Computed values

| crystal | symmetry | method | average interband ε₂ between 800 and 2500 nm |
|---|---|---|---|
| Ca3PtSn3Bi2 | P-62m | r2SCAN+rVV10 | 27 |
| MgCu4P3 | P4/mmm | r2SCAN meta-GGA | 13 |
| LaNiAuSi2 | I-4m2 | r2SCAN meta-GGA | 21 |
| PdAg₄Au₄ | I4/mmm, No. 139 | r2SCAN meta-GGA | 36 |
| SrCa₂Zn₆ | P6/mmm, No. 191 | r2SCAN meta-GGA | 23 |
| TmRhSn | P-62m, No. 189 | r2SCAN meta-GGA | 22 |
| BaPtBiAs | Cmcm, No. 63 | r2SCAN+rVV10 | 24 |
| Sr₃Sn₄ | Cmcm, No. 63 | r2SCAN meta-GGA | 19 |
| Y₂Pt₄CuAs₃ | P-4m2, No. 115 | r2SCAN meta-GGA | 30 |
| Y₂Pd₉Ag | P4/mmm, No. 123 | r2SCAN meta-GGA | 27 |
| LaAu₈Zn₄ | I4/mmm, No. 139 | r2SCAN meta-GGA | 55 |
| La3Cu4Si4 | Immm | r2SCAN meta-GGA | 19 |